At the r2SCAN level, the lanthanum platinum silicide La<sub>3</sub>PtSi<sub>3</sub> (C2/m) shows a distance to the convex hull of 21 meV per atom, a cohesion energy of 5.48 eV atom⁻¹, an electronic DOS g(E<sub>F</sub>) of 0.40 per eV per atom, a bare electronic specific heat coefficient γ of 6.58 mJ/(mol K²), a density ρ of 6.78 g/cm3 and an E<sub>form</sub> (SOC) of -0.982 eV atom⁻¹. At the PBEsol+DMFT at 600 K with a fixed double counting level, the scandium cobalt germanide Sc<sub>6</sub>Co<sub>2</sub>Ge (P-62m) (double counting: fixed, bands: pbesol, kelvin: 600) shows a smaller of the magnetic-ion shares of the valence and conduction band edge states in DMFT, taken as 0 when no gap exists or a wide band sets it of 0.00 % and an electronic heat capacity coefficient by DMFT of 42.93 mJ/(mol K²). At the r2SCAN level, the Sc-Zn-In compound Sc<sub>2</sub>ZnIn<sub>3</sub> (Fmmm) shows a distance to the convex hull of 62 meV per atom, a cohesion energy of 3.20 eV atom⁻¹, an electronic DOS g(E<sub>F</sub>) of 0.46 per eV per atom, a bare electronic specific heat coefficient γ of 6.54 mJ/(mol K²) and a density ρ of 6.51 g/cm3. At the r2SCAN level, the Ba-Sr-Ir compound Ba<sub>2</sub>Sr<sub>6</sub>Ir (Fm-3m) shows a distance to the convex hull of 14 meV per atom, a cohesion energy of 2.56 eV atom⁻¹, an electronic DOS g(E<sub>F</sub>) of 0.81 per eV per atom, a bare electronic specific heat coefficient γ of 17.10 mJ/(mol K²), a density ρ of 3.51 g/cm3 and an E<sub>form</sub> (SOC) of -0.102 eV atom⁻¹. At the r2SCAN level, As<sub>2</sub>CaF<sub>2</sub>Fe<sub>2</sub>Sr (P4mm) shows a S<sub>vib</sub>(50 K) of 19.2 J/(mol K), a S<sub>vib</sub>(100 K) of 72.0 J/(mol K), a S<sub>vib</sub>(200 K) of 171.2 J/(mol K), a S<sub>vib</sub>(298 K) of 241.6 J/(mol K), a S<sub>vib</sub>(600 K) of 375.2 J/(mol K) and a S<sub>vib</sub>(1000 K) of 476.0 J/(mol K). According to r2SCAN, the V-W-Ru compound V<sub>5</sub>WRu<sub>2</sub> (I4/mmm) has a distance to the convex hull of 17 meV per atom, a cohesion energy of 5.79 eV atom⁻¹, an electronic DOS g(E<sub>F</sub>) of 0.62 per eV per atom, a bare electronic specific heat coefficient γ of 11.76 mJ/(mol K²), a density ρ of 9.82 g/cm3 and an E<sub>form</sub> (SOC) of -0.300 eV atom⁻¹. At the r2SCAN level, the Mg-Cu-Au compound MgCu<sub>2</sub>Au<sub>8</sub> (C2/m) shows a distance to the convex hull of 13 meV per atom, a cohesion energy of 3.52 eV atom⁻¹, an electronic DOS g(E<sub>F</sub>) of 0.28 per eV per atom, a bare electronic specific heat coefficient γ of 7.4 mJ/(mol K²), a density ρ of 15.87 g/cm3 and an E<sub>form</sub> (SOC) of -0.170 eV atom⁻¹. According to PBEsol+DMFT, the (010) face of Ta-Mo compound Ta<sub>3</sub>Mo (P2<sub>1</sub>/m) (9.2 Å slab) has a Sommerfeld constant of 8.560 mJ/(mol K²). At the r2SCAN level, the Ba-Sr-Mg compound BaSr<sub>5</sub>Mg<sub>6</sub> (Cmmm) shows a distance to the convex hull of 42 meV per atom, a cohesion energy of 1.82 eV atom⁻¹, an electronic DOS g(E<sub>F</sub>) of 0.87 per eV per atom, a bare electronic specific heat coefficient γ of 24.7 mJ/(mol K²) and a density ρ of 2.64 g/cm3. According to r2SCAN, the Ti-Pd-Pt compound Ti<sub>2</sub>Pd<sub>2</sub>Pt (Cmcm) has a distance to the convex hull of 2 meV per atom, a cohesion energy of 5.44 eV atom⁻¹, an electronic DOS g(E<sub>F</sub>) of 0.60 per eV per atom, a bare electronic specific heat coefficient γ of 7.05 mJ/(mol K²), a density ρ of 10.89 g/cm3 and an E<sub>form</sub> (SOC) of -0.787 eV atom⁻¹. At the PBEsol+DMFT level, the niobium vanadium nitride Nb<sub>2</sub>V<sub>4</sub>N<sub>3</sub> (C2) shows a Sommerfeld constant of 14.040 mJ/(mol K²). According to PBEsol+DMFT, the lutetium cobalt germanide LuCoGe<sub>3</sub> (I4mm) has a Sommerfeld constant of 3.750 mJ/(mol K²). According to r2SCAN, Cl<sub>6</sub>CuGeTl<sub>2</sub> (Fm-3m) has a distance to the convex hull of 29 meV per atom, a cohesion energy of 2.96 eV atom⁻¹, an electronic DOS g(E<sub>F</sub>) of 0.13 per eV per atom, a bare electronic specific heat coefficient γ of 3.0 mJ/(mol K²), a density ρ of 5.19 g/cm3 and an E<sub>form</sub> (SOC) of -0.952 eV atom⁻¹. According to r2SCAN, the V-Ni-Ru compound VNi<sub>4</sub>Ru (Cmcm) has a distance to the convex hull of 63 meV per atom, a cohesion energy of 5.02 eV atom⁻¹, an electronic DOS g(E<sub>F</sub>) of 0.57 per eV per atom, a bare electronic specific heat coefficient γ of 8.10 mJ/(mol K²) and a density ρ of 9.49 g/cm3. At the r2SCAN level, the Ta-Nb-Mo compound Ta<sub>2</sub>NbMo (F-43m) shows a distance to the convex hull of 66 meV per atom, a cohesion energy of 7.05 eV atom⁻¹, an electronic DOS g(E<sub>F</sub>) of 1.03 per eV per atom, a bare electronic specific heat coefficient γ of 9.68 mJ/(mol K²), a density ρ of 13.21 g/cm3 and an E<sub>form</sub> (SOC) of -0.054 eV atom⁻¹. According to PBEsol+DMFT, the Ta-Mo-W compound TaMoW<sub>2</sub> (Fm-3m) has a Sommerfeld constant of 4.416 mJ/(mol K²).